Q: What does r2SCAN+rVV10 give for a film of Cmcm InI(010) on Pmn21 AgCd2GaS4(100)?
A: The ideal work of separation is 0.409 J/m², the shortest nearest-neighbor distance across the interface is 2.78 Å and the interface dipole Δ is -0.522 eV.

Q: What does r2SCAN+rVV10 give for Fm-3m Pt(111) on P42/mnm GeO2(100) (remark: this method failed a lab check: work of separation)?
A: The ideal work of separation is 0.740 J/m².

Task: estimate the r2SCAN+rVV10 result for a film of I41/a SrMoO4(001) on I4/mmm Sr3Ti2O7(001).
Answer: ideal work of separation 0.84 J/m², shortest nearest-neighbor distance across the interface 2.48 Å and interface dipole Δ 1.37 eV

Q: What does r2SCAN+rVV10 give for a film of Fm-3m Rh(110) on P21/c Ba2TiO4(10-1) (remark: this method failed a lab check: work of separation)?
A: The ideal work of separation is 1.51 J/m².

Task: estimate the r2SCAN+rVV10 result for a film of R-3m LiPb(01-12) on P21/c As2Se3(010) (remark: this method failed a lab check: work of separation).
Answer: ideal work of separation 0.54 J/m²

Q: What does r2SCAN+rVV10 give for a film of I4/mmm In(001) on Pc Ag2ZnSiS4(010) (remark: this method failed a lab check: work of separation)?
A: The ideal work of separation is 0.537 J/m².

Task: estimate the r2SCAN+rVV10 result for R-3m SrSn2As2(0001) on F-43m GaP(110) (remark: this method failed a lab check: work of separation).
Answer: ideal work of separation 0.53 J/m²

Task: estimate the r2SCAN+rVV10 result for a film of P42/mnm SnO2(100) on I41/amd CaCrO4(100).
Answer: ideal work of separation 0.397 J/m², shortest nearest-neighbor distance across the interface 2.20 Å and interface dipole Δ 0.866 eV

Task: estimate the r2SCAN+rVV10 result for Fm-3m Co(110) on F-43m GaSb(110) (remark: this method failed a lab check: work of separation).
Answer: ideal work of separation 2.65 J/m²

Q: What does r2SCAN+rVV10 give for a film of P21/m MoTe2(001) on P42/mnm GeO2(100) (remark: this method failed a lab check: work of separation)?
A: The ideal work of separation is 0.27 J/m².

Q: What does r2SCAN+rVV10 give for a film of Fm-3m Pt(111) on Pnma Ni2Ge(001), fit 4?
A: The ideal work of separation is 4.10 J/m², the shortest nearest-neighbor distance across the interface is 2.41 Å and the contact potential difference Φ(Pt) − Φ(Ni2Ge) is 0.967 eV.

Task: estimate the r2SCAN+rVV10 result for a film of Fm-3m ZrC(100) on P-3m1 TiS2(0001) (remark: this method failed a lab check: work of separation).
Answer: ideal work of separation 0.84 J/m²

Q: What does r2SCAN+rVV10 give for Fm-3m PbS(100) on I4/mmm Ba2ZnN2(001)?
A: The ideal work of separation is 1.02 J/m², the shortest nearest-neighbor distance across the interface is 2.74 Å and the interface dipole Δ is 2.92 eV.

Task: estimate the r2SCAN+rVV10 result for a film of Cmcm TiSi2(010) on Fm-3m Au(111).
Answer: ideal work of separation 2.72 J/m², shortest nearest-neighbor distance across the interface 2.69 Å and contact potential difference Φ(TiSi2) − Φ(Au) -1.21 eV

Task: estimate the r2SCAN+rVV10 result for a film of P63/mmc Ti2AlN(0001) on Pbcn BiVO4(001) (remark: this method failed a lab check: work of separation).
Answer: ideal work of separation 3.64 J/m²

Task: estimate the r2SCAN+rVV10 result for a film of Pnna GeAsSe(001) on R-3m MgCN2(01-12).
Answer: ideal work of separation 0.28 J/m², shortest nearest-neighbor distance across the interface 3.24 Å and interface dipole Δ 0.02 eV

Q: What does r2SCAN+rVV10 give for a film of P6/mmm MgB2(0001) on Fm-3m ThO2(111) (remark: this method failed a lab check: work of separation)?
A: The ideal work of separation is 1.16 J/m².

Q: What does r2SCAN+rVV10 give for Cr(110) on HfO2(110) (polar orthorhombic hafnia structure) (remark: this method failed a lab check: a work of adhesion's change between two substrates)?
A: The ideal work of separation is 2.26 J/m², the work of adhesion (capped at twice the metal surface energy) is 2.26 J/m² and the equilibrium contact angle is 106 degrees.

Task: estimate the r2SCAN+rVV10 result for Ga(010) deposited on YF3(010) (remark: this method failed a lab check: a work of adhesion's change between two substrates).
Answer: ideal work of separation 0.230 J/m² and work of adhesion (capped at twice the metal surface energy) 0.234 J/m²

Task: estimate the r2SCAN+rVV10 result for a film of F-43m BP(111)B on P63mc ZnO(0001)A.
Answer: ideal work of separation 3.73 J/m², shortest nearest-neighbor distance across the interface 1.48 Å and interface dipole Δ 1.94 eV

Q: What does r2SCAN+rVV10 give for a film of Fm-3m Ar(100) on Fm-3m MgS(100), fit 2?
A: The ideal work of separation is 0.128 J/m², the shortest nearest-neighbor distance across the interface is 3.28 Å and the interface dipole Δ is -0.443 eV.

Q: What does r2SCAN+rVV10 give for a film of P4/mmm FePt(001) on Cmce Bi2TeO6(010) (remark: this method failed a lab check: work of separation)?
A: The ideal work of separation is 2.81 J/m².

Task: estimate the r2SCAN+rVV10 result for I41/amd Sn(100) on P6/mmm La10Si8O3(10-10).
Answer: ideal work of separation 1.57 J/m², shortest nearest-neighbor distance across the interface 2.60 Å and contact potential difference Φ(Sn) − Φ(La10Si8O3) 1.71 eV

Q: What does r2SCAN+rVV10 give for a film of C2/m BaBiO3(111) on I-42d CuAlTe2(110)?
A: The ideal work of separation is 1.44 J/m², the shortest nearest-neighbor distance across the interface is 1.71 Å and the interface dipole Δ is -0.49 eV.